Simulation summary

When Cs$_2$RbHg$_2$F$_7$ (cesium rubidium mercury fluoride) (I4/mmm) is calculated with DFT-r2SCAN, the Bader partial charge averaged over Cs sites is 0.91 e, the Bader partial charge averaged over Rb sites is 0.92 e, the Bader partial charge averaged over Hg sites is 1.30 e and the Bader partial charge averaged over F sites is -0.76 e.

When the Mn-Ni-Al compound Mn$_2$Ni$_5$Al (Fmmm) is calculated with DFT-r2SCAN, the Bader partial charge averaged over Mn sites is 0.55 e, the Bader partial charge averaged over Ni sites is -0.59 e and the Bader partial charge averaged over Al sites is 1.85 e.

When KPrS$_2$ (potassium praseodymium sulfide) (R$\bar{3}$m) is calculated with r2SCAN+rVV10, the Bader partial charge averaged over K sites is 0.81 e, the Bader partial charge averaged over Pr sites is 1.97 e and the Bader partial charge averaged over S sites is -1.39 e.

When K$_2$LiRuF$_6$ (potassium lithium ruthenium fluoride) (I4/mmm) is calculated with DFT-r2SCAN, the Bader partial charge averaged over K sites is 0.90 e, the Bader partial charge averaged over Li sites is 0.93 e, the Bader partial charge averaged over Ru sites is 1.77 e and the Bader partial charge averaged over F sites is -0.75 e.

We ran DFT-r2SCAN on CrNb$_3$Se$_6$ (chromium niobium selenide) (P6$_3$22) and found that its Bader partial charge averaged over Cr sites is 1.19 e, its Bader partial charge averaged over Nb sites is 1.38 e and its Bader partial charge averaged over Se sites is -0.89 e.

We ran r2SCAN+rVV10 on Ca5SnBr12 (C2/m) and found that its Bader partial charge averaged over Ca sites is 1.56 e, its Bader partial charge averaged over Sn sites is 1.19 e and its Bader partial charge averaged over Br sites is -0.75 e.

We ran r2SCAN+rVV10 on Tl2CuAuSe4 (I-4) and found that its Bader partial charge averaged over Tl sites is 0.71 e, its Bader partial charge averaged over Cu sites is 0.44 e, its Bader partial charge averaged over Au sites is 0.02 e and its Bader partial charge averaged over Se sites is -0.47 e.

When La$_2$FePd$_3$As$_4$ (lanthanum iron palladium arsenide) (P$\bar{4}$m2) is calculated with DFT-r2SCAN, the Bader partial charge averaged over La sites is 1.62 e, the Bader partial charge averaged over Fe sites is 0.40 e, the Bader partial charge averaged over Pd sites is -0.49 e and the Bader partial charge averaged over As sites is -0.54 e.

When Ca1 O5 Te2 (Pbcn) is calculated with DFT-r2SCAN, the Bader partial charge averaged over Ca sites is 1.64 e, the Bader partial charge averaged over Te sites is 2.36 e and the Bader partial charge averaged over O sites is -1.27 e.

We ran DFT-r2SCAN on TaGe2 (P6222) and found that its Bader partial charge averaged over Ta sites is 1.04 e and its Bader partial charge averaged over Ge sites is -0.52 e.

When GaAlF4 (C2/m) is calculated with r2SCAN+rVV10, the Bader partial charge averaged over Ga sites is 0.89 e, the Bader partial charge averaged over Al sites is 2.65 e and the Bader partial charge averaged over F sites is -0.88 e.

When ScRh$_2$B$_2$ (scandium rhodium boride) (I4/mmm) is calculated with DFT-r2SCAN, the Bader partial charge averaged over Sc sites is 1.69 e, the Bader partial charge averaged over Rh sites is -0.61 e and the Bader partial charge averaged over B sites is -0.24 e.

We ran DFT-r2SCAN on La$_2$Pd$_2$O$_7$ (lanthanum palladium oxide) (Fd$\bar{3}$m) and found that its Bader partial charge averaged over La sites is 2.17 e, its Bader partial charge averaged over Pd sites is 1.50 e and its Bader partial charge averaged over O sites is -1.05 e.

We ran DFT-r2SCAN on NiIrTe$_6$ (nickel iridium telluride) (R$\bar{3}$) and found that its Bader partial charge averaged over Ni sites is 0.07 e, its Bader partial charge averaged over Ir sites is -0.43 e and its Bader partial charge averaged over Te sites is 0.06 e.

When NaSn2VBr8 (P2/m) is calculated with r2SCAN+U+rVV10, the Bader partial charge averaged over Na sites is 0.87 e, the Bader partial charge averaged over Sn sites is 1.21 e, the Bader partial charge averaged over V sites is 1.63 e and the Bader partial charge averaged over Br sites is -0.62 e.

When Ba3 O1 Sb1 (Cmcm) is calculated with r2SCAN+rVV10, the Bader partial charge averaged over Ba sites is 1.11 e, the Bader partial charge averaged over Sb sites is -1.86 e and the Bader partial charge averaged over O sites is -1.48 e.

We ran r2SCAN+U on Bi$_2$NiTcO$_6$ (bismuth nickel technetium oxide) (P2$_1$/c) and found that its Bader partial charge averaged over Bi sites is 1.98 e, its Bader partial charge averaged over Ni sites is 1.34 e, its Bader partial charge averaged over Tc sites is 2.05 e and its Bader partial charge averaged over O sites is -1.22 e.

When PdCr$_2$O$_6$ (palladium chromium oxide) (Pnnm) is calculated with r2SCAN+U, the Bader partial charge averaged over Pd sites is 1.53 e, the Bader partial charge averaged over Cr sites is 2.09 e and the Bader partial charge averaged over O sites is -0.95 e.

We ran DFT-r2SCAN on the Ba-Zn-Ga compound Ba$_3$Zn$_2$Ga$_9$ (Immm) and found that its Bader partial charge averaged over Ba sites is 1.15 e, its Bader partial charge averaged over Zn sites is -0.10 e and its Bader partial charge averaged over Ga sites is -0.36 e.

We ran DFT-r2SCAN on ZrTiCo (Imma) and found that its Bader partial charge averaged over Zr sites is 1.06 e, its Bader partial charge averaged over Ti sites is 0.67 e and its Bader partial charge averaged over Co sites is -1.74 e.

When the La-Co-Ir-Sn compound La$_6$CoIrSn$_2$ (C2/m) is calculated with DFT-r2SCAN, the Bader partial charge averaged over La sites is 1.23 e, the Bader partial charge averaged over Co sites is -1.52 e, the Bader partial charge averaged over Ir sites is -1.91 e and the Bader partial charge averaged over Sn sites is -1.96 e.

When the Ca-Ag-In compound Ca$_3$Ag$_4$In$_4$ (Immm) is calculated with DFT-r2SCAN, the Bader partial charge averaged over Ca sites is 1.40 e, the Bader partial charge averaged over Ag sites is -0.90 e and the Bader partial charge averaged over In sites is -0.15 e.

We ran DFT-r2SCAN on the Ru-Ir compound RuIr$_2$ (P$\bar{3}$m1) and found that its Bader partial charge averaged over Ru sites is 0.24 e and its Bader partial charge averaged over Ir sites is -0.12 e.

When the Zr-Ga compound Zr$_5$Ga$_6$ (Cmmm) is calculated with DFT-r2SCAN, the Bader partial charge averaged over Zr sites is 1.36 e and the Bader partial charge averaged over Ga sites is -1.13 e.